Calculated properties

| Compound | Symmetry | Theory | Result |
|---|---|---|---|
| cubic TiTaNbCo | F-43m, No. 216 | rSCAN | unit cell volume 245.2 Å³; number of atoms in the cell 16 |
| monoclinic In2GaSb3 | Cm, No. 8 | MACE-MPA-0 (machine-learned potential) | unit cell volume 812.0 Å³; number of atoms in the cell 24 |
| orthorhombic Na2H | Ibam, No. 72 | r²SCAN+rVV10 | unit cell volume (Z = 4) 319.0 Å³ |
| Sc2Ni4BCSi2 | Amm2 | AM05 | unit cell volume (20 atoms) 227.3 Å³ |
| Fr2S2 | Immm | r²SCAN+rVV10 | unit cell volume 348.2 Å³; number of atoms in the cell 8; volume per atom 43.53 Å³ |
| ScMnNi4 | F-43m | HSE06 | unit cell volume (Z = 4) 312.0 Å³ |
| tetragonal Ti2CoIr2PdAl2 | P-4m2, No. 115 | r2SCAN | unit cell volume 112.3 Å³; number of atoms in the cell 8 |
| tetragonal Sc2Ti2CdSb | I4mm, No. 107 | r2SCAN | unit cell volume (Z = 2) 257.9 Å³ |
| Na2Pb2O3 | I213 | r2SCAN | unit cell volume (Z = 4) 484.4 Å³ |
| BaTiTa2O8 | P-3m1 | PET-OMAD-S (machine-learned potential) | unit cell volume 201.9 Å³; number of atoms in the cell 12; volume per atom 16.82 Å³ |
| trigonal Nb2W4Mo3 | P-3m1, No. 164 | SG4 | unit cell volume (9 atoms) 143.5 Å³; volume per atom 15.95 Å³ |
| CdAs2O6 | P-31m | r2SCAN | unit cell volume (9 atoms) 99.72 Å³; volume per atom 11.08 Å³ |
| LaSc2In3 | P4/mmm | r2SCAN | unit cell volume (Z = 1) 149.9 Å³; volume per atom 24.98 Å³ |
| ThPtP | P-6m2 | r2SCAN | unit cell volume 61.32 Å³; number of formula units Z 1 |
| tetragonal lead(II) oxide | - | optB88-vdW | unit cell volume 88.42 Å³; number of atoms in the cell 4 |
| tetragonal Ba3Ta2O8 | I41/a, No. 88 | HSE06 | unit cell volume (Z = 8) 1659 Å³; volume per atom 15.95 Å³ |
| orthorhombic TiNbGeSi3 | C222, No. 21 | PBE | unit cell volume (Z = 4) 360.2 Å³ |
| rock-salt niobium carbide | Fm-3m, No. 225 | SevenNet-0 (machine-learned potential) | unit cell volume 91.41 Å³; number of formula units Z 4 |
| orthorhombic MgHfPt4Ga2 | Amm2, No. 38 | r2SCAN | unit cell volume 260.9 Å³; number of atoms in the cell 16 |
| cubic K2CdRuCl6 | Fm-3m, No. 225 | r²SCAN+rVV10 | unit cell volume 983.2 Å³; number of atoms in the cell 40; volume per atom 24.58 Å³ |
| monoclinic Cd2Ge2As3P | C2, No. 5 | r2SCAN | unit cell volume 392.3 Å³; number of formula units Z 2 |
| rock-salt lanthanum antimonide | Fm-3m, No. 225 | vdW-DF2 | unit cell volume (Z = 4) 304.3 Å³ |
| tetragonal V2MoFe | P4/mmm, No. 123 | r2SCAN | unit cell volume 54.16 Å³; number of formula units Z 1; volume per atom 13.54 Å³ |
| cubic VMn2 | Fd-3m, No. 227 | PBEsol | unit cell volume 273.8 Å³; number of formula units Z 8; volume per atom 11.41 Å³ |